First-principles data

With DFT-PBEsol, we obtain for RuRhP (space group F-43m) (remark: without LO-TO splitting) a maximum zone-center phonon frequency (no LO-TO splitting) of 352 cm^-1.
Calculations on O₈PbSiSn₂ (space group Imm2) with DFT-r2SCAN (remark: without LO-TO splitting) yield a maximum zone-center phonon frequency (no LO-TO splitting) of 799 cm^-1.
With DFT-PBEsol, we obtain for CaCdO₂ (space group R3̄m) (remark: without LO-TO splitting) a maximum zone-center phonon frequency (no LO-TO splitting) of 453 cm^-1.
Calculations on Sc₅Te₈ (space group C2/m) with r2SCAN+rVV10 yield a 3d orbital population per Sc atom (occupied states) of 1.7, a 5s orbital population per Te atom (occupied states) of 1.8, a tellurium 5s band centre (filled states only, Fermi level at zero) of -10.45 eV, a 5p orbital population per Te atom (occupied states) of 4.6 and a tellurium 5p band centre (filled states only, Fermi level at zero) of -2.00 eV.
With r2SCAN+rVV10, we obtain for CdI₄RbTl (space group P2₁/m) an electric field gradient V_zz at Cd of 2.96 ×10²¹ V/m² and an electric field gradient asymmetry η at the cadmium nucleus of 0.60.
With DFT-HSE06, we obtain for Mo2IrSi3 (space group P4/mmm) (+1% biaxial strain in the (110) plane) an atomic volume of 13.5 Å^3/atom.
With DFT-r2SCAN, we obtain for AuCa₆Pd₃ (space group P2₁/m) a density of states at the Fermi energy including spin-orbit interaction of 0.52 per eV per atom.
Calculations on ScMnFe2C (space group P4/mmm) with DFT-r2SCAN yield a spontaneous magnetization of 1.33 T and a spin polarisation at the Fermi level of -8 %.